| Formula | Method | Result |
|---|---|---|
| zinc sulfide (110) [F-43m] deposited on lanthanum hafnate (110) [Fd-3m] | r2SCAN+rVV10 | work of separation per unit area 0.781 J m-2; shortest interatomic distance across the interface 1.97 angstrom; interfacial dipole shift 1.51 eV |
| lutetium(0001) [P63/mmc] deposited on ruthenium(0001) [P63/mmc] | r2SCAN+rVV10 | work of separation per unit area 4.43 J m-2; shortest interatomic distance across the interface 2.51 angstrom; work function of Lu minus that of Ru -1.71 eV |